Ga$_2$MgTe$_4$ (I$\bar{4}$) was studied in PBE, where its net moment equals 0.00 μB/formula unit.
Cd$_2$GaLiTe$_4$ (I$\bar{4}$) was studied in r2SCAN+rVV10, where its net moment equals 0.00 μB/formula unit.
Within r2SCAN+D4, PtSe (P4$_2$/mmc) is found to have a net moment of 0.00 μB/formula unit.
Ca$_4$InRh (F$\bar{4}$3m) was studied in r2SCAN, where its net moment equals 0.00 μB/formula unit.
Within r2SCAN+U, NiO$_8$RbRu$_2$ (C2/m) is found to have a net moment of 0.00 μB/formula unit.
Within r2SCAN, Au$_2$RuTi$_2$ (I4/mmm) (remark: the magnetic order is undecided) is found to have a net moment of 0.02 μB/formula unit.
Within r2SCAN, Al$_2$C$_2$Nb$_3$ (P6$_3$/mmc) is found to have a net moment of 0.00 μB/formula unit.
B$_4$Li$_9$Rh$_7$ (Cmmm) was studied in r2SCAN, where its net moment equals 0.00 μB/formula unit.
Fe$_5$NiRh$_4$ (P3m1) was studied in PBEsol (remark: another spin order may be lower), where its net moment equals 13.70 μB/formula unit.
Within r2SCAN, AgF$_3$Ni (Cmcm) is found to have a net moment of 0.00 μB/formula unit.
Na2GdAgI6 (R3) was studied in PBE+U (remark: another spin order may be lower), where its net moment equals 7.0 μB/formula unit.
Al$_6$CoFe$_2$Ru$_3$ (Amm2) was studied in r2SCAN (remark: another spin order may be lower), where its net moment equals 3.54 μB/formula unit.
Within r2SCAN+rVV10, Au$_5$CuSe$_3$ (P4/nmm) is found to have a net moment of 0.00 μB/formula unit.
Within r2SCAN+rVV10, Cs$_2$MnTe$_2$ (Ibam) is found to have a net moment of 0.00 μB/formula unit.
Within r2SCAN, Ca$_2$Co$_2$Si (Immm) is found to have a net moment of 1.96 μB/formula unit.
Within r2SCAN0, CaMnO$_8$S$_2$ (C2/m) (remark: other calculations of this phase find no net moment) is found to have a net moment of 5.00 μB/formula unit.
Co$_3$GeNb$_2$ (P6$_3$/mmc) was studied in r2SCAN+rVV10, where its net moment equals 6.4 μB/formula unit.
U2N2Te (I4/mmm) was studied in PBEsol, where its net moment equals 3.99 μB/formula unit.
Within r2SCAN, YMnC2 (P6_3/mmc, no. 194) (remark: other calculations of this phase find no net moment) is found to have a net moment of 2.53 μB/formula unit.
Li$_3$Ni$_3$O$_8$Ti (C2/m) was studied in r2SCAN+U, where its net moment equals 3.0 μB/formula unit.
Within r2SCAN, K$_3$MoO$_3$ (R$\bar{3}$) is found to have a net moment of 0.00 μB/formula unit.
Within PBEsol, Cu$_2$GaMnSe$_4$ (Aem2) (remark: not the ground state) is found to have a net moment of 4.16 μB/formula unit.
Within r2SCAN, Fe2Co2PtAu3 (P4mm) (remark: another spin order may be lower) is found to have a net moment of 10.39 μB/formula unit.
Within PBEsol, H4CrO2Br2 (C2/m) is found to have a net moment of 4.00 μB/formula unit.